DFT results

| Compound | Space group | Method | Curie temperature [K] | T<sub>MFA</sub> [K] | Curie–Weiss temperature [K] | Spin-wave bandwidth [meV] |
|---|---|---|---|---|---|---|
| monoclinic Sr2CrRuO6 | C2/m, No. 12 | DFT (r2SCAN) | 546 | 765 | -825 | 155 |